First-principles data

Calculations on H in an interstitial position (H_i) in chalcopyrite magnesium silicon phosphide with r2SCAN yield a volume that one added H atom takes up of 4.1 Å³ and a change of the cell's net moment with one H atom added of 0.00 μB.